Calculated properties

| formula | space group | method | result |
|---|---|---|---|
| CaLaPd2Ge4 | Amm2 | r2SCAN meta-GGA | Vzz at the Ca nucleus 0.96 ×10²¹ V/m²; EFG asymmetry parameter η at the Ca site 0.33; abs(CQ) for Ca 0.944 MHz; maximum calcium nuclear quadrupole resonance (NQR) frequency 0.200 MHz; Vzz at the La nucleus 5.91 ×10²¹ V/m²; EFG asymmetry parameter η at the La site 0.61 |
| Ba3AgAl | P21/m | r2SCAN meta-GGA | Vzz at the Ag nucleus 3.66 ×10²¹ V/m²; EFG asymmetry parameter η at the Ag site 0.60; Vzz at the Al nucleus 1.53 ×10²¹ V/m²; EFG asymmetry parameter η at the Al site 0.69; abs(CQ) for Al 5.43 MHz; maximum aluminum nuclear quadrupole resonance (NQR) frequency 1.51 MHz |
| Pd3PtBi2 | #71 | r2SCAN meta-GGA | Vzz at the Bi nucleus -14.9 ×10²¹ V/m²; EFG asymmetry parameter η at the Bi site 0.28; abs(CQ) for Bi 152 MHz; maximum bismuth nuclear quadrupole resonance (NQR) frequency 25.2 MHz |
| ScCo2P2 | #129 | r2SCAN meta-GGA | Vzz at the Sc nucleus 0.29 ×10²¹ V/m²; EFG asymmetry parameter η at the Sc site 0.00; abs(CQ) for Sc 1.53 MHz; maximum scandium nuclear quadrupole resonance (NQR) frequency 0.327 MHz |
| CaLa2Zn9 | #166 | r2SCAN meta-GGA | Vzz at the Ca nucleus 1.20 ×10²¹ V/m²; EFG asymmetry parameter η at the Ca site 0.00; abs(CQ) for Ca 1.18 MHz; maximum calcium nuclear quadrupole resonance (NQR) frequency 0.253 MHz; Vzz at the La nucleus -7.28 ×10²¹ V/m²; EFG asymmetry parameter η at the La site 0.00 |
| Nd2HfS5 | #62 | r2SCAN meta-GGA | Vzz at the Hf nucleus -12.3 ×10²¹ V/m²; EFG asymmetry parameter η at the Hf site 0.78; abs(CQ) for Hf 1001 MHz; maximum hafnium nuclear quadrupole resonance (NQR) frequency 200 MHz |
| Cs2NaCaBr5 | Cmc21 | r2SCAN+rVV10 | Vzz at the Na nucleus 1.03 ×10²¹ V/m²; EFG asymmetry parameter η at the Na site 0.74; abs(CQ) for Na 2.59 MHz; maximum sodium nuclear quadrupole resonance (NQR) frequency 1.41 MHz; Vzz at the Ca nucleus 1.32 ×10²¹ V/m²; EFG asymmetry parameter η at the Ca site 0.23 |
| In3CrO6 | #14 | r2SCAN+U | Vzz at the Cr nucleus 3.53 ×10²¹ V/m²; EFG asymmetry parameter η at the Cr site 0.64; abs(CQ) for Cr 12.8 MHz; maximum chromium nuclear quadrupole resonance (NQR) frequency 6.82 MHz |
| YOBr | #129 | r2SCAN+rVV10 | Vzz at the Br nucleus -7.65 ×10²¹ V/m²; EFG asymmetry parameter η at the Br site 0.00; abs(CQ) for Br 57.1 MHz; maximum bromine nuclear quadrupole resonance (NQR) frequency 28.6 MHz |
| SrGaTeO5 | C2/c | r2SCAN meta-GGA | Vzz at the Sr nucleus 11.6 ×10²¹ V/m²; EFG asymmetry parameter η at the Sr site 0.01; abs(CQ) for Sr 85.3 MHz; maximum strontium nuclear quadrupole resonance (NQR) frequency 14.2 MHz; Vzz at the Ga nucleus 2.95 ×10²¹ V/m²; EFG asymmetry parameter η at the Ga site 0.20 |
| LiAlCl4 | #14 | r2SCAN meta-GGA | Vzz at the Li nucleus 0.04 ×10²¹ V/m²; EFG asymmetry parameter η at the Li site 0.54; abs(CQ) for Li 0.038 MHz; maximum lithium nuclear quadrupole resonance (NQR) frequency 0.020 MHz; Vzz at the Al nucleus 0.88 ×10²¹ V/m²; EFG asymmetry parameter η at the Al site 0.81 |
| K3Ac3SnS8 | #166 | r2SCAN+rVV10 | Vzz at the Sn nucleus -0.78 ×10²¹ V/m²; EFG asymmetry parameter η at the Sn site 0.00 |
| Ba2Pd4AgSn3 | #115 | r2SCAN meta-GGA | Vzz at the Ba nucleus -2.08 ×10²¹ V/m²; EFG asymmetry parameter η at the Ba site 0.79; abs(CQ) for Ba 11.9 MHz; maximum barium nuclear quadrupole resonance (NQR) frequency 6.53 MHz; Vzz at the Ag nucleus 6.04 ×10²¹ V/m²; EFG asymmetry parameter η at the Ag site 0.00 |
| La2Rh3As | R-3m | r2SCAN meta-GGA | Vzz at the La nucleus 8.43 ×10²¹ V/m²; EFG asymmetry parameter η at the La site 0.00; abs(CQ) for La 42.0 MHz; maximum lanthanum nuclear quadrupole resonance (NQR) frequency 8.99 MHz; Vzz at the Rh nucleus 6.08 ×10²¹ V/m²; EFG asymmetry parameter η at the Rh site 0.23 |
| Cu3Al | #223 | r2SCAN meta-GGA | Vzz at the Cu nucleus -5.62 ×10²¹ V/m²; EFG asymmetry parameter η at the Cu site 0.00; abs(CQ) for Cu 29.9 MHz; maximum copper nuclear quadrupole resonance (NQR) frequency 14.9 MHz; Vzz at the Al nucleus 0.00 ×10²¹ V/m² |
| HgCdPBr | #51 | r2SCAN+rVV10 | Vzz at the Cd nucleus -19.1 ×10²¹ V/m²; EFG asymmetry parameter η at the Cd site 0.61; Vzz at the P nucleus -2.20 ×10²¹ V/m²; EFG asymmetry parameter η at the P site 0.84 |
| CrNi14Ge | #123 | r2SCAN meta-GGA | Vzz at the Cr nucleus -0.38 ×10²¹ V/m²; EFG asymmetry parameter η at the Cr site 0.00; abs(CQ) for Cr 1.40 MHz; maximum chromium nuclear quadrupole resonance (NQR) frequency 0.698 MHz; Vzz at the Ge nucleus 0.22 ×10²¹ V/m²; EFG asymmetry parameter η at the Ge site 0.00 |
| CsCeCuS3 | #63 | r2SCAN+rVV10 | Vzz at the Cs nucleus 6.68 ×10²¹ V/m²; EFG asymmetry parameter η at the Cs site 0.82; abs(CQ) for Cs 0.554 MHz; maximum cesium nuclear quadrupole resonance (NQR) frequency 0.110 MHz; Vzz at the Ce nucleus 6.39 ×10²¹ V/m²; EFG asymmetry parameter η at the Ce site 0.52 |
| LaYCo4P4 | #123 | r2SCAN meta-GGA | Vzz at the Co nucleus -2.03 ×10²¹ V/m²; EFG asymmetry parameter η at the Co site 0.57; abs(CQ) for Co 20.7 MHz; maximum cobalt nuclear quadrupole resonance (NQR) frequency 4.28 MHz |
| K2MoO3(C2O4)·H2O | #14 | r2SCAN+U+rVV10 | Vzz at the Mo nucleus 6.64 ×10²¹ V/m²; EFG asymmetry parameter η at the Mo site 0.01; abs(CQ) for Mo 3.53 MHz; maximum molybdenum nuclear quadrupole resonance (NQR) frequency 1.06 MHz |
| K2NpCl6 | #12 | r2SCAN+U | Vzz at the K nucleus -0.78 ×10²¹ V/m²; EFG asymmetry parameter η at the K site 0.36; abs(CQ) for K 1.14 MHz; maximum potassium nuclear quadrupole resonance (NQR) frequency 0.583 MHz |
| Rb4AuHBr2 | #10 | r2SCAN+rVV10 | Vzz at the H nucleus -0.007 ×10²¹ V/m²; abs(CQ) for H 0.0005 MHz; maximum hydrogen nuclear quadrupole resonance (NQR) frequency 0.0004 MHz |
| Sr6SnO8 | #225 | r2SCAN meta-GGA | Vzz at the Sr nucleus 8.59 ×10²¹ V/m²; EFG asymmetry parameter η at the Sr site 0.69; abs(CQ) for Sr 63.4 MHz; maximum strontium nuclear quadrupole resonance (NQR) frequency 10.1 MHz; Vzz at the Sn nucleus 0.00 ×10²¹ V/m² |
| CsTl2ScI6 | R3 | r2SCAN+rVV10 | Vzz at the Cs nucleus 2.81 ×10²¹ V/m²; EFG asymmetry parameter η at the Cs site 0.00; abs(CQ) for Cs 0.233 MHz; maximum cesium nuclear quadrupole resonance (NQR) frequency 0.050 MHz; Vzz at the Sc nucleus -0.24 ×10²¹ V/m²; EFG asymmetry parameter η at the Sc site 0.00 |